Computed values

formula; space group; method; result
tetragonal TiWRu2; P4/mmm, No. 123; MACE-MPA-0 (machine-learned potential); "unit cell volume (Z = 1) 58.08 Å³; volume per atom 14.52 Å³"
monoclinic Ga3PAs2; C2/m, No. 12; HSE; "volume of the unit cell 218.2 Å³; number of formula units Z 2"
cubic HfRuRhGa; F-43m, No. 216; r²SCAN; cell volume (Z = 4) 242.2 Å³
orthorhombic Al4O5; Cmcm, No. 63; MACE-MPA-0 (machine-learned potential); "unit cell volume 355.2 Å³; number of atoms in the cell 36"
chalcopyrite CuBSe2; I-42d; r²SCAN; "unit-cell volume (16 atoms) 270.3 Å³; volume per atom 16.90 Å³"
trigonal ordered Hf0.5Ti0.5S2; P-3m1, No. 164; SevenNet-l3i5+D3(BJ) (machine-learned potential); unit cell volume (6 atoms) 119.4 Å³
rhombohedral ordered Mg0.4Zn0.6S; R3m, No. 160; GGA-PBEsol; "conventional cell volume (hexagonal axes) 614.8 Å³; number of atoms in the cell 30"
triclinic MgBeSnPbP2As2; P1, No. 1; TPSS; unit cell volume (Z = 1) 196.7 Å³
orthorhombic Ta3O7F; Cmm2, No. 35; r²SCAN; "unit-cell volume 533.3 Å³; number of atoms in the cell 44"
cubic CsTaF3; Pm-3m, No. 221; HSE; "volume of the conventional unit cell 82.74 Å³; number of formula units Z 1"
orthorhombic germanium monoselenide; -; r2SCAN+rVV10; unit cell volume (Z = 4) 186.4 Å³
HfTiN; Pmn21; PET-OMat-S (machine-learned potential); "volume of the conventional unit cell (Z = 2) 84.06 Å³; volume per atom 14.01 Å³"
aluminium (Al); -; r²SCAN; "cell volume V 63.50 Å³; number of atoms in the cell 4"
orthorhombic chromium carbonyl (CrC6O6); Pnma, No. 62; SCAN; "volume of the unit cell 783.1 Å³; number of atoms in the cell 52; volume per atom 15.06 Å³"
cubic Sr6ZrO8; Fm-3m, No. 225; r2SCAN0; cell volume V (60 atoms) 1031 Å³
monoclinic CoIn2; C2/c, No. 15; PET-OMat-S (machine-learned potential); "unit cell volume 447.9 Å³; number of formula units Z 8; volume per atom 18.66 Å³"